| compound | symmetry | system | theory | remark | result | lab value |
|---|---|---|---|---|---|---|
| BaSr2Sn3O9 | C2, no. 5 | - | r2SCAN meta-GGA | - | enthalpy of formation -2.46 eV atom⁻¹ | - |
| NiPt5 | P-62m | - | r2SCAN meta-GGA | - | volumetric mass density 19.3 g cm⁻³ | - |
| BaSr2GaO4F | I4/mcm, no. 140 | Si_Ga | r²SCAN with HSE06 band edges | further charges may be stable | number of unpaired electrons per defect of charge +1 0.00; number of unpaired electrons per defect of charge 0 1 | - |
| AuTc(PO4)2 | P-1, no. 2 | - | r2SCAN meta-GGA | - | effective mass of holes at an angle of 9° to [101] 0.71 m₀; effective mass of holes at 16° to the ac-plane normal 2.1 m₀; effective mass of holes at an angle of 22° to [10−1] 5.0 m₀ | - |
| In14Sn5S26 | Cm | - | r2SCAN meta-GGA | - | occupation n_3p per S atom 4.6; band center ε_3p − E_VBM of occupied S states -2.83 eV | - |
| CaTiO3(001) (orthorhombic perovskite structure) covered by Sn(100) | - | - | r²SCAN+rVV10 with HSE06 band edges | - | n-type Schottky barrier height 0.33 eV | - |
| double perovskite Ba2ScTaO6 | Fm-3m, no. 225 | - | r2SCAN meta-GGA | - | volumetric mass density 7.09 g cm⁻³; energy above the convex hull of competing phases -103 meV/atom; cohesive energy 6.81 eV atom⁻¹ | - |
| HfW2NbSi4 | Pmm2, no. 25 | - | vdW-DF | - | DOS near EF (about ±0.2 eV) 0.534 states/eV per atom | - |
| Ta12MoO33 | C2, no. 5 | - | r2SCAN meta-GGA | - | barrier height for polarisation switching, upper bound 84.8 meV/atom; upper limit on the depth of the polar energy well 84.8 meV/atom; upper bound on the theoretical polarization switching field 139 MV/cm; nonpolar reference energy per atom above the polar state 84.8 meV/atom | - |
| RaOsF6 | R-3m, no. 166 | - | r2SCAN meta-GGA | - | valence-band hole effective mass within the ab plane 18 m₀; hole effective mass along the c axis 41 m₀ | - |
| MgZr2Ta | Pmmm, no. 47 | - | r2SCAN meta-GGA | - | 4d-projected local density of states at the Fermi level per eV per zirconium atom 1.17; 5d-projected local density of states at the Fermi level per eV per tantalum atom 1.30 | - |
| Pd3Au13 | Amm2 | - | r2SCAN meta-GGA | - | average Pd Bader charge 0.07 e; average Au Bader charge -0.02 e | - |
| V2GeC | P63/mmc | - | r2SCAN meta-GGA | - | density of states at the Fermi energy 0.62 per eV per atom | - |
| Na4TiO4 | P-1 | - | r2SCAN meta-GGA | - | energy spacing of the two uppermost valence bands 0.00 eV | - |
| Ta2Si | I4/mcm, no. 140 | +2.4% uniaxial strain along [100] | DFT-LDA | - | lowest q = 0 optical phonon frequency ν_opt (minus sign if imaginary) 104.5 cm^-1 | - |
| TlAg6F12 | R-3 | - | r2SCAN meta-GGA | - | valence-band hole effective mass within the ab plane 8.4 m₀; hole effective mass along the c axis 7.1 m₀ | - |
| CrFeGe | Pnma | - | r2SCAN meta-GGA | - | maximum local magnetic moment 3.02 μ_B; saturation magnetic polarisation Js 0.00 T; modulus of the electron spin polarization P(EF) 0.00 %; E(lowest non-FM order) − E(FM) -20 meV per magnetic atom | - |
| beryl (Be3Al2Si6O18) | - | at 300 K | r2SCAN meta-GGA | - | median free path of the heat carriers 140 nm; median group velocity vg of the heat carriers 5.0 km/s; median lifetime of heat-carrying phonons 22 ps | - |
| paraelectric SbSI | Pnma | - | HSE06 hybrid DFT | - | theoretical bandgap energy 2.29 eV | optical gap 1.95 eV (paraelectric, 300 K, optical absorption edge) |
| Zr2NbS6 | C2/m, no. 12 | - | r²SCAN+rVV10 | - | theoretical monolayer bandgap Eg 0.00 eV | - |
| Ga2Bi2Te5 | P-3m1, no. 164 | - | HSE06 hybrid DFT | doubtful: it includes the strain energy of another functional's geometry | enthalpy of formation -0.22 eV atom⁻¹ | - |
| PbO2 | Pnma, no. 62 | +0.75% biaxial strain in the (010) plane | r2SCAN meta-GGA | - | unit-cell parameter a 8.162 angstrom; unit cell dimension b 3.501 angstrom; cell parameter along the c axis 5.685 angstrom; volumetric mass density 9.780 g cm⁻³; mean NN distance 2.220 angstrom; min. Pb–1NN distance 2.205 angstrom | unstrained PbO2 (plattnerite, P42/mnm): density 9.6 g/cm³ |
| Zr2N2Se | P63/mmc, no. 194 | at 8 GPa | DFT-LDA | - | lowest q = 0 optical phonon frequency ν_opt (minus sign if imaginary) 86.72 cm^-1 | - |
| mu-Nb6Co7 | - | - | r2SCAN meta-GGA | - | second-order elastic constant C11 329 GPa; second-order elastic constant C12 140 GPa; second-order elastic constant C13 136 GPa; second-order elastic constant C33 314 GPa; second-order elastic constant C44 62.7 GPa; second-order elastic constant C14 6.1 GPa | - |
| Sr6YGa(BO3)6 | R-3, no. 148 | holes | r²SCAN + SOC | The holes are so heavy that they may hop rather than move in bands, which the calculation assumes | Seebeck coefficient at 600 K and a carrier concentration of 1e+18 cm⁻³ 857 μV K⁻¹; Seebeck coefficient at 600 K and a carrier concentration of 1e+19 cm⁻³ 659 μV K⁻¹; Seebeck coefficient at 600 K and a carrier concentration of 1e+20 cm⁻³ 460 μV K⁻¹; Seebeck coefficient at 600 K and a carrier concentration of 1e+21 cm⁻³ 260 μV K⁻¹ | - |
| LaGe5 | Immm | - | r2SCAN meta-GGA | - | maximum phonon frequency 221 cm^-1; arithmetic mean of the phonon frequencies 121 cm^-1; Debye temperature from the first moment of the phonon density of states 231 K; largest phonon DOS gap 16 cm^-1; zero-point energy correction 22.4 meV/atom; specific heat at constant volume at 298 K 0.289 J/(g K) | - |
| CsRbRu2S4 | Cm, no. 8 | - | r²SCAN+rVV10 shifted to the HSE06 gap | - | long-wavelength index of refraction 3.12; high-frequency dielectric constant ε∞ 9.71; index of refraction n for 589 nm light 2.87; double refraction at long wavelengths 1.242; Δn(589 nm) 1.632; optical absorption edge at 1 μm⁻¹ (direct transitions only) 1.22 eV | - |
| Cs6MgCl8 | Fm-3m, no. 225 | - | r²SCAN+rVV10 | - | ΔE_hull 76 meV/atom; cohesive energy 3.40 eV atom⁻¹; volumetric mass density 2.99 g cm⁻³ | - |
| beta-YF3-type YbF3 | - | (001) surface plane, top layer 2 F, then F | r2SCAN meta-GGA | - | E_surf 0.85 J/m2 | - |
| TaWNiAl | F-43m, no. 216 | - | PET-OMat-S (machine-learned potential) | - | bulk modulus 185 GPa | - |
| BaRhPdSn2 | P4/nmm | - | PBEsol + SOC | - | temperature coefficient of resistivity at 300 K 0.35 % per K; ρ(77 K) 5.7 μΩ cm; lowest 8 nm nanowire resistivity among the three axes at 300 K 40 μΩ cm; current-weighted carrier mean free path ℓ (300 K) 7.5 nm; Drude relaxation time at 300 K 12 fs; electronic heat conductivity λe at 300 K by the Wiedemann–Franz–Lorenz law 27 W m⁻¹ K⁻¹ | - |
| Fe5Sb(PO4)6 | P1 | - | r²SCAN+U | - | net spin moment with SOC 3.00 μB per formula unit | - |